{"formula": "ordered Hf0.5Zr0.5O2", "sg": "P2_1/c, No. 14", "xc": "r²SCAN", "u_rms(O) along a at 298 K [Å]": 0.076, "square root of the b-axis mean-square displacement of O at 298 K [Å]": 0.080, "square root of the c-axis mean-square displacement (MSD) of O at 298 K [Å]": 0.076}
{"formula": "hexagonal Y4InC2Bi", "sg": "P-6m2, No. 187", "xc": "r²SCAN", "width of the energy range where the principal components of Re ε differ in sign [eV]": 0.28, "average interband dielectric loss factor ε″ over the 800–2500 nm band": 19}
{"formula": "TiN(100) on Li3NbO4(100)", "xc": "r²SCAN+rVV10", "minimum interfacial distance [Å]": 2.12, "potential step due to the interface dipole [eV]": 0.204}
{"formula": "tetragonal Ti4WIr5 intermetallic", "sg": "P4/mmm, No. 123", "xc": "r²SCAN", "CIE L*": 80, "CIELAB a*": -2, "b*": -1, "chroma C*": 2}